DFT results

Crystal & Space group & Method & Result \\
\hline
pyrite-type PdN$_2$ & - & SevenNet-l3i5 (machine-learned potential) & conventional cell volume 134.1 Å³; number of atoms in the cell 12; volume per atom 11.18 Å³ \\
NiCo$_5$Ir & I4mm, No. 107 & PBEsol & cell volume (Z = 2) 154.6 Å³ \\
TiSCl & Pmmn, No. 59 & rev-vdW-DF2 & unit cell volume (6 atoms) 116.7 Å³; volume per atom 19.45 Å³ \\
InAlN$_2$ & R$\bar{3}$m, No. 166 & revPBE & unit cell volume (hexagonal axes) 130.2 Å³; number of formula units Z 3; volume per atom 10.85 Å³ \\
RhNiAl2 & C2/m & PBEsol & unit cell volume 104.2 Å³; number of atoms in the cell 8 \\
Ga$_9$Rh$_3$Eu$_2$ & Cmcm, No. 63 & r2SCAN & unit-cell volume 955.9 Å³; number of formula units Z 4; volume per atom 17.07 Å³ \\
Zn$_2$AuRh$_3$ & P4/mmm, No. 123 & SOGGA & unit cell volume 82.46 Å³; number of atoms in the cell 6 \\
FeMn & P$\bar{3}$m1, No. 164 & PET-OMat-S (machine-learned potential) & unit-cell volume (Z = 3) 64.78 Å³; volume per atom 10.80 Å³ \\
LiKSeO$_4$ & F$\bar{4}$3m, No. 216 & HSE06 & cell volume V (Z = 4) 521.5 Å³ \\
In$_3$NAs$_2$ & Imm2, No. 44 & r2SCAN & unit cell volume (Z = 2) 281.4 Å³ \\
Ti2NbVN4 & C2/m & PBEsol & conventional cell volume (Z = 2) 150.7 Å³; volume per atom 9.421 Å³ \\
Mg$_3$Cs$_2$N$_2$Se & P6/mmm, No. 191 & MACE-MPA-0 (machine-learned potential) & unit-cell volume (8 atoms) 273.1 Å³ \\
Ni$_3$Ti$_5$ & Im$\bar{3}$m, No. 229 & r2SCAN & volume of the conventional unit cell 224.0 Å³; number of atoms in the cell 16; volume per atom 14.00 Å³ \\
Co7Sn3 & C2/m & PBEsol & volume of the conventional unit cell (Z = 2) 257.5 Å³; volume per atom 12.88 Å³ \\
CoBaN & Pnma, No. 62 & r2SCAN & cell volume V (12 atoms) 249.2 Å³; volume per atom 20.77 Å³ \\
AuNaF$_4$ & I4/mcm, No. 140 & PET-MAD-S 1.6 (machine-learned potential) & conventional cell volume 329.1 Å³; number of atoms in the cell 24 \\